Simulation summary

With r2SCAN, we obtain for cubic Ba$_{2}$YAuO$_{6}$ [Fm-3m] a modulus of elasticity in shear of 80.3 GPa, a tensile modulus of 203 GPa, a transverse contraction ratio of 0.26, a D$_{calc}$ of 7.39 g/cm³, a bulk modulus of 142 GPa and a universal anisotropy factor A$_{U}$ of 0.34. With r²SCAN+rVV10, we obtain for the rhombohedral Al$_{2}$O$_{3}$(0001)/rhombohedral Ba$_{3}$As$_{2}$O$_{8}$(0001) interface a work of separation of 1.48 J m-2, a minimum distance across the interface d$_{min}$ of 1.85 Å and an interfacial dipole of 2.72 eV. With G0W0@r²SCAN, we obtain for tetragonal Co$_{2}$O$_{3}$ [I-4m2] (start: r²SCAN) a fundamental gap from single-shot GW on top of r²SCAN of 1.55 eV, a minimum direct quasiparticle gap within a single spin channel (G_0W_0, r²SCAN starting point) of 1.61 eV, a spin splitting of the conduction band edge (r2SCAN+G0W0) of 0.00 eV and a valence band edge spin splitting (G0W0 on r2SCAN) of 0.00 eV. As measured, Co2O3 (phase not stated) has a band gap of 1.8 eV (approximate value). With ensemble Monte Carlo (on r²SCAN's valleys corrected by HSE06), we obtain for trigonal InSiO$_{3}$ [P-31m] an electron drift velocity reduction from E$_{peak}$ to 2E_peak of 32 %, an electron peak velocity v$_{peak}$ of 2.06 10⁷ cm/s, a field required for 90% of maximum electron velocity of 230 kV/cm, a Monte Carlo electron mobility along the field of 220 cm2/V·s, a field E$_{peak}$ of maximum electron drift velocity of 360 kV/cm and an average energy per electron in an electric field of 100 kV/cm of 0.061 eV.